| formula | symmetry | functional | result |
|---|---|---|---|
| 3R-silver indium oxide | - | revPBE+D3(BJ) | volume of the unit cell (hexagonal axes) 178.4 Å³; number of atoms in the cell 12 |
| zinc-blende SiGe | - | PET-OMAD-S (machine-learned potential) | volume of the conventional unit cell 169.6 Å³; number of formula units Z 4 |
| cubic perovskite strontium ferrate(IV) | Pm-3m, No. 221 | r²SCAN | unit cell volume 56.15 Å³; number of atoms in the cell 5 |
| alpha-beryllium bromide | - | r2SCAN+D3(BJ) | volume of the unit cell (12 atoms) 316.8 Å³ |
| Al4PAs3 | Amm2, No. 38 | LDA | volume of the conventional unit cell 347.5 Å³; number of formula units Z 2 |
| Ca2CrReO6 | P2_1/c, No. 14 | r2SCAN+rVV10 | volume of the conventional unit cell 221.8 Å³; number of atoms in the cell 20 |
| WSnS3Se | Pm | rev-vdW-DF2 | volume of the unit cell 133.2 Å³; number of formula units Z 1 |
| BaAlGeF | P4/nmm, No. 129 | r²SCAN | volume of the conventional unit cell (8 atoms) 176.8 Å³; volume per atom 22.10 Å³ |
| Co5Cu2 | C2/m | PET-OMat-S (machine-learned potential) | unit cell volume (14 atoms) 155.8 Å³; volume per atom 11.13 Å³ |
| alpha-quartz SiO2 | P3221 | GGA-PBEsol | unit cell volume (9 atoms) 115.4 Å³ |
| YBi2O4I | P4/mmm, No. 123 | HSE06+D3 | unit cell volume 140.0 Å³; number of formula units Z 1; volume per atom 17.50 Å³ |
| Tc | Fm-3m | GGA-PBEsol | cell volume V 56.31 Å³; number of atoms in the cell 4 |
| NaCu2ScF8 | I422 | r2SCAN+U | volume of the unit cell 272.6 Å³; number of formula units Z 2 |
| mercury sulfide | P6_3mc, No. 186 | GGA-PBE | unit cell volume (12 atoms) 324.5 Å³ |
| Ta3Cr3C2N4 | P3m1, No. 156 | MACE-MPA-0 (machine-learned potential) | conventional cell volume (12 atoms) 117.4 Å³ |
| hcp barium | P6_3/mmc, No. 194 | PET-OMAD-S (machine-learned potential) | volume of the unit cell 116.7 Å³; number of atoms in the cell 2; volume per atom 58.33 Å³ |
| Ni3Cu6Sn2Bi | P3m1 | HSE06 | volume of the conventional unit cell 170.5 Å³; number of formula units Z 1 |
| Ce6CdSi2S14 | P3, No. 143 | r²SCAN | conventional cell volume 530.4 Å³; number of atoms in the cell 23; volume per atom 23.06 Å³ |
| magnesium phosphide | C2/m, No. 12 | SOGGA11 | unit cell volume (30 atoms) 616.9 Å³; volume per atom 20.56 Å³ |
| BaCaH4 | P21/m | r²SCAN | conventional cell volume 181.0 Å³; number of formula units Z 2 |
| KNaAl2Si2 | P4mm, No. 99 | r²SCAN | volume of the unit cell (6 atoms) 140.0 Å³ |
| IrCuAl4 | I422, No. 97 | PET-MAD-S 1.6 (machine-learned potential) | unit cell volume 181.7 Å³; number of formula units Z 2; volume per atom 15.14 Å³ |
| Zr2ZnAl | Pmmm | GAM | volume of the conventional unit cell 75.98 Å³; number of atoms in the cell 4 |
| SrLiN | I4mm | HSE06 | cell volume (Z = 2) 95.49 Å³ |